DFT results

We ran r²SCAN+rVV10 on TiS5 [Cmcm] and found that its magnetic moment is 0.00 μB per formula unit.
When Fe2VO4 (vanadium ferrite) [R3m] is calculated with r²SCAN+U, the magnetic moment is 5.00 μB per formula unit.
We ran r²SCAN+rVV10 on AgSbF9 [P1] and found that its magnetic moment is 0.00 μB per formula unit.
We ran r2SCAN meta-GGA on AuCu3-type MgPd3 and found that its magnetic moment is 0.00 μB per formula unit.
When AgGeF3 [P3] is calculated with r2SCAN meta-GGA, the magnetic moment is 0.00 μB per formula unit.
When CuSn2Sb3 [Cc] is calculated with r2SCAN meta-GGA, the magnetic moment is 0.00 μB per formula unit.
When CuGa4MnSe8 [R3m] is calculated with SOGGA11 (remark: another spin order may be lower), the magnetic moment is 3.88 μB per formula unit.
When MgGaF3 [R3m] is calculated with r2SCAN meta-GGA, the magnetic moment is 0.00 μB per formula unit.
We ran PW91 on CrMnO4 [Cmmm] (remark: other calculations of this phase find no net moment) and found that its magnetic moment is 0.93 μB per formula unit.
We ran r²SCAN+rVV10 on ThP2O7 (thorium pyrophosphate) [R-3] and found that its magnetic moment is 0.00 μB per formula unit.
We ran r2SCAN meta-GGA on CuRuO4 [Cmmm] and found that its magnetic moment is 0.00 μB per formula unit.
When L12 FePd3 [Pm-3m] is calculated with HSE06 hybrid DFT, the magnetic moment is 4.57 μB per formula unit.
When GaAsO4 (gallium arsenate) [P2_1/c] is calculated with r2SCAN meta-GGA, the magnetic moment is 0.00 μB per formula unit.
When TiZn3 [Pmmn] is calculated with r2SCAN meta-GGA, the magnetic moment is 0.00 μB per formula unit.
We ran DFT (PBEsol) on SrRuO4F [C2/m] (remark: other calculations of this phase find no net moment) and found that its magnetic moment is 1.00 μB per formula unit.
We ran r²SCAN+U on CsCrSnF6 [Cm] and found that its magnetic moment is 3.00 μB per formula unit.
We ran r2SCAN meta-GGA on FePd5Pt4Cu2 [P4/mmm] and found that its magnetic moment is 0.00 μB per formula unit.
We ran SCAN on BaLaMnO4 [I4mm] and found that its magnetic moment is 4.00 μB per formula unit.
We ran r²SCAN+rVV10 on Al5As3S3 [P21] and found that its magnetic moment is 0.00 μB per formula unit.
When Zr3PS4 [P63/mmc] is calculated with r2SCAN meta-GGA, the magnetic moment is 0.00 μB per formula unit.
When Tl2MnF6 [P-3m1] is calculated with DFT (PBEsol) (remark: other calculations of this phase find no net moment), the magnetic moment is 3.00 μB per formula unit.
We ran r2SCAN meta-GGA on CuGa2VN4 [Pmn2_1] and found that its magnetic moment is 0.00 μB per formula unit.
When AgBIF4 [C2/m] is calculated with r²SCAN+rVV10, the magnetic moment is 0.00 μB per formula unit.
When Si4B2As4O17 [Cm] is calculated with r²SCAN+rVV10, the magnetic moment is 0.00 μB per formula unit.
When Fe5CoRhPd3 [P4mm] is calculated with PW91 (remark: another spin order may be lower), the magnetic moment is 18.19 μB per formula unit.
We ran PBE0 on Li9Cr2F15 [Cm] and found that its magnetic moment is 6.00 μB per formula unit.
When RbUAuSe3 [Cmcm] is calculated with r²SCAN+SOC, the magnetic moment is 1.92 μB per formula unit.
We ran r2SCAN meta-GGA on CaNbN2 [P4/nmm] and found that its magnetic moment is 0.00 μB per formula unit.
When BaLaIn2 [P4/mmm] is calculated with r2SCAN meta-GGA, the magnetic moment is 0.00 μB per formula unit.
When Heusler MnCo2Sn is calculated with DFT-LDA, the magnetic moment is 5.00 μB per formula unit.
We ran WC on fcc chromium dihydride (remark: not the ground state) and found that its magnetic moment is 0.57 μB per formula unit.
We ran r2SCAN meta-GGA on HfMo2Mn [P3m1] and found that its magnetic moment is 1.22 μB per formula unit.